Computed values

DFT (r2SCAN) gives La2Ga3Al (space group Fmmm) a G-modulus of 55.9 GPa, an E of 133 GPa, a Poisson's ratio ν of 0.19, a mass per unit volume of 5.85 g/cm^3, a bulk modulus of elasticity of 69.7 GPa and a universal elastic anisotropy (AU) of 0.13.
DFT (r2SCAN) gives NiIr3Ga4 (space group I4/mmm) a G-modulus of 68.4 GPa, an E of 185 GPa, a Poisson's ratio ν of 0.35, a mass per unit volume of 14 g/cm^3, a bulk modulus of elasticity of 209 GPa and a universal elastic anisotropy (AU) of 1.1.
DFT (r2SCAN) predicts that Cu31S16 (space group P1) has a G-modulus of 27 GPa and an E of 74 GPa.
DFT (r2SCAN) gives LaNb2Ge2 (space group I4/mmm) a G-modulus of 52 GPa and an E of 136 GPa.
r2SCAN+rVV10 predicts that SrSn3Te4 (space group Cmmm) has a G-modulus of 25.3 GPa, an E of 63.6 GPa, a Poisson's ratio ν of 0.26, a mass per unit volume of 5.94 g/cm^3, a bulk modulus of elasticity of 43.5 GPa and a universal elastic anisotropy (AU) of 2.9.
DFT (r2SCAN) predicts that Ho6Ni2Ga (space group Immm) has a G-modulus of 26.3 GPa, an E of 69.3 GPa, a Poisson's ratio ν of 0.32, a mass per unit volume of 9.14 g/cm^3, a bulk modulus of elasticity of 63.7 GPa and a universal elastic anisotropy (AU) of 0.19.
DFT (r2SCAN) gives Na2CdPb (space group F-43m) a G-modulus of 15.8 GPa, an E of 39.8 GPa, a Poisson's ratio ν of 0.26, a mass per unit volume of 6.07 g/cm^3, a bulk modulus of elasticity of 28.1 GPa and a universal elastic anisotropy (AU) of 1.3.
DFT (r2SCAN) predicts that Sr4Pd3Au (space group Pmm2) has a G-modulus of 20.5 GPa, an E of 53.2 GPa, a Poisson's ratio ν of 0.29, a mass per unit volume of 6.48 g/cm^3, a bulk modulus of elasticity of 43.0 GPa and a universal elastic anisotropy (AU) of 0.33.
DFT (r2SCAN) gives LaNiZn2 (space group Cmcm) a G-modulus of 29.8 GPa, an E of 79.5 GPa, a Poisson's ratio ν of 0.33, a mass per unit volume of 7.42 g/cm^3, a bulk modulus of elasticity of 76.7 GPa and a universal elastic anisotropy (AU) of 1.8.
DFT (r2SCAN) predicts that Y3As2Se (space group P-3m1) has a G-modulus of 54.7 GPa, an E of 134 GPa, a Poisson's ratio ν of 0.22, a mass per unit volume of 5.60 g/cm^3, a bulk modulus of elasticity of 80.6 GPa and a universal elastic anisotropy (AU) of 0.56.
DFT (r2SCAN) gives Ca2Au2Ga (space group Immm) a G-modulus of 19.0 GPa, an E of 51.7 GPa, a Poisson's ratio ν of 0.36, a mass per unit volume of 7.83 g/cm^3, a bulk modulus of elasticity of 61.5 GPa and a universal elastic anisotropy (AU) of 3.1.
DFT (r2SCAN) predicts that Ti4CAs3 (space group P63/mmc) has a G-modulus of 89 GPa and an E of 222 GPa.
DFT (r2SCAN) gives Nb5Si2Sb (space group I4/mcm) a G-modulus of 110 GPa, an E of 275 GPa, a Poisson's ratio ν of 0.26, a mass per unit volume of 7.78 g/cm^3, a bulk modulus of elasticity of 188 GPa and a universal elastic anisotropy (AU) of 0.03.
DFT (r2SCAN) predicts that Mo5Rh4Pd (space group P4/mmm) has a G-modulus of 146 GPa, an E of 373 GPa, a Poisson's ratio ν of 0.28, a mass per unit volume of 11.4 g/cm^3, a bulk modulus of elasticity of 279 GPa and a universal elastic anisotropy (AU) of 0.93.
DFT (r2SCAN) predicts that MnGeO (space group P1) has a G-modulus of 31.1 GPa, an E of 80.4 GPa, a Poisson's ratio ν of 0.29, a mass per unit volume of 5.37 g/cm^3, a bulk modulus of elasticity of 58.7 GPa and a universal elastic anisotropy (AU) of 1.6.
r2SCAN+rVV10 gives NiGeS3 (space group C2/m) a G-modulus of 16.4 GPa, an E of 41.6 GPa, a Poisson's ratio ν of 0.27, a mass per unit volume of 3.74 g/cm^3, a bulk modulus of elasticity of 21.8 GPa and a universal elastic anisotropy (AU) of 6.4.
DFT (r2SCAN) predicts that Y2MnN3 (space group Immm) has a G-modulus of 117 GPa, an E of 286 GPa, a Poisson's ratio ν of 0.23, a mass per unit volume of 5.92 g/cm^3, a bulk modulus of elasticity of 170 GPa and a universal elastic anisotropy (AU) of 0.54.
DFT (r2SCAN) gives V5B12 (space group R-3m) a G-modulus of 257 GPa and an E of 586 GPa.
DFT (r2SCAN) predicts that Ti6CN5 (space group C2/m) has a G-modulus of 205 GPa, an E of 496 GPa, a Poisson's ratio ν of 0.21, a mass per unit volume of 5.33 g/cm^3, a bulk modulus of elasticity of 288 GPa and a universal elastic anisotropy (AU) of 0.03.
DFT (r2SCAN) gives Mn13Fe3 (space group Amm2) a G-modulus of 55 GPa and an E of 137 GPa.
DFT (r2SCAN) gives Er2S3 (space group Pnma) a G-modulus of 47.8 GPa, an E of 122 GPa, a Poisson's ratio ν of 0.27, a mass per unit volume of 6.85 g/cm^3, a bulk modulus of elasticity of 87.2 GPa and a universal elastic anisotropy (AU) of 0.28. In the lab, Er2S3 (monoclinic, P21/m) shows a density of 6.21 g/cm³ (theoretical density).
r2SCAN+rVV10 gives Tl2Au2P2Se6 (space group C2/m) a G-modulus of 8.9 GPa, an E of 24.4 GPa, a Poisson's ratio ν of 0.36, a mass per unit volume of 7.11 g/cm^3, a bulk modulus of elasticity of 28.5 GPa and a universal elastic anisotropy (AU) of 10.
r2SCAN+rVV10 gives Ba3CaSe4 (space group P4/mmm) a G-modulus of 25.0 GPa, an E of 62.8 GPa, a Poisson's ratio ν of 0.25, a mass per unit volume of 4.71 g/cm^3, a bulk modulus of elasticity of 42.5 GPa and a universal elastic anisotropy (AU) of 1.0.
DFT (r2SCAN) gives NbNi4Cu (space group F-43m) a G-modulus of 104 GPa, an E of 270 GPa, a Poisson's ratio ν of 0.30, a mass per unit volume of 9.18 g/cm^3, a bulk modulus of elasticity of 223 GPa and a universal elastic anisotropy (AU) of 0.15.